Calculated properties

Within r2SCAN, Au3BiSb in P-1 is found to have an electronic density of states at the Fermi level N(EF) of 0.37 per eV per atom.
Within r2SCAN, Cr3NiB2 in Fmm2 is found to have an electronic density of states at the Fermi level N(EF) of 0.42 per eV per atom.
Sr2Co2Ge2N in C2/m was studied in r2SCAN, where its electronic density of states at the Fermi level N(EF) equals 0.50 per eV per atom.
Zr5Bi3P in P63/mcm was studied in r2SCAN, where its electronic density of states at the Fermi level N(EF) equals 0.74 per eV per atom.
Within r2SCAN, PuCoGa in P-62m is found to have an electronic density of states at the Fermi level N(EF) of 1.06 per eV per atom.
Within r2SCAN, Sr3PtGa2 in Pnma is found to have an electronic density of states at the Fermi level N(EF) of 0.79 per eV per atom.
Within r2SCAN, Cu3Ag17 in P1 is found to have an electronic density of states at the Fermi level N(EF) of 0.25 per eV per atom.
Within r2SCAN, Au3Ge2 in Cmcm is found to have an electronic density of states at the Fermi level N(EF) of 0.36 per eV per atom.